Q: What does band alignment in G0W0 (on r2SCAN's bands) give for orthorhombic PbHfF₈ (010) (Cmmm, orthorhombic)?
A: The surface quasiparticle ionisation energy (IE) from G_0W_0 is 12.80 eV and the G0W0 electron affinity of the most stable surface is 6.67 eV.

Q: What does band alignment in G0W0 (on r2SCAN's bands) give for ilmenite CdSnO₃ (0001)?
A: The surface quasiparticle ionisation energy (IE) from G_0W_0 is 7.61 eV and the G0W0 electron affinity of the most stable surface is 4.48 eV.

Q: What does band alignment in G0W0 (on r2SCAN's bands) give for trigonal PbZn₄Cl₁₂ (0001) (P312, trigonal)?
A: The surface quasiparticle ionisation energy (IE) from G_0W_0 is 9.58 eV and the G0W0 electron affinity of the most stable surface is 6.04 eV.

Q: What does band alignment in G0W0 (on r2SCAN's bands) give for rhombohedral TlInF₆ (0001) (R3̄, rhombohedral)?
A: The surface quasiparticle ionisation energy (IE) from G_0W_0 is 11.88 eV and the G0W0 electron affinity of the most stable surface is 5.92 eV.

Task: estimate the G0W0@r2SCAN, with the vacuum from r2SCAN result for hexagonal NaScO₂ (0001) (P6₃/mmc, hexagonal).
Answer: surface quasiparticle ionisation energy (IE) from G_0W_0 3.35 eV and surface electron affinity from one-shot GW -3.43 eV